DFT results

At the r2SCAN meta-GGA level, LiSc2Cr3O6(CO3)2 [P-1, No. 2] shows a conventional cell volume of 208.6 Å³ and a number of atoms in the cell of 20. At the B1WC level, SrMgIn2 [Fm-3m, No. 225] shows a conventional cell volume (Z = 4) of 422.8 Å³. At the r2SCAN meta-GGA level, AlSb [P63/mmc] shows a conventional cell volume (Z = 2) of 93.44 Å³. According to r2SCAN meta-GGA, ZrTi5 [P-6m2] has a conventional cell volume (6 atoms) of 109.8 Å³. At the r²SCAN+rVV10 level, Ca2Pb3SnTe6 [C2/m, No. 12] shows a conventional cell volume (Z = 2) of 797.3 Å³. At the PBE+D3(BJ) level, Sn2PtSe6 [P-3m1, No. 164] shows a conventional cell volume of 211.1 Å³, a number of formula units Z of 1 and a volume per atom of 23.45 Å³. According to r²SCAN+U, GdYCr2O8 [I-4m2, No. 119] has a conventional cell volume (Z = 2) of 321.1 Å³. At the r2SCAN meta-GGA level, Hf2Ni3Cu4 [C2/m, No. 12] shows a conventional cell volume of 234.2 Å³ and a number of atoms in the cell of 18.